First-principles data

With HSE06 hybrid DFT, we obtain for BaFeO6Te (space group P312) a maximum absolute site-projected moment within Fe spheres of 3.38 μB and a maximum absolute site-projected moment within O spheres of 0.11 μB.
Calculations on Ce3S6Zn (space group Cmc21) with HSE06 hybrid DFT yield a maximum absolute site-projected moment within Ce spheres of 0.97 μB.
With HSE06 hybrid DFT, we obtain for O12V5 (space group C2) a maximum absolute site-projected moment within V spheres of 0.73 μB.
Calculations on CuO6PtSr2 (space group P21/c) with HSE06 hybrid DFT yield a maximum absolute site-projected moment within Cu spheres of 1.00 μB, a maximum absolute site-projected moment within Pt spheres of 0.43 μB and a maximum absolute site-projected moment within O spheres of 0.26 μB.
Calculations on Sr3YCo2O8 (space group Pm) with HSE06 hybrid DFT yield a maximum absolute site-projected moment within Co spheres of 1.69 μB and a maximum absolute site-projected moment within O spheres of 0.14 μB.
Calculations on Co3Na4O8Pa (space group C2/m) with HSE06 hybrid DFT yield a maximum absolute site-projected moment within Co spheres of 2.99 μB and a maximum absolute site-projected moment within O spheres of 0.13 μB.
With HSE06 hybrid DFT, we obtain for PbCo(SO4)2 (space group C2/m) a maximum absolute site-projected moment within Co spheres of 2.65 μB.
With HSE06 hybrid DFT, we obtain for CuTa2O6 (space group P-1) a maximum absolute site-projected moment within Cu spheres of 0.77 μB.
Calculations on F6InMgMo (space group P-31c) with HSE06 hybrid DFT yield a maximum absolute site-projected moment within Mo spheres of 1.76 μB.
Calculations on Cl6CrIn2Na (space group P21/c) with HSE06 hybrid DFT yield a maximum absolute site-projected moment within Cr spheres of 2.74 μB.
With HSE06 hybrid DFT, we obtain for CdMnSnCl6 (space group P-31c) a maximum absolute site-projected moment within Mn spheres of 4.50 μB.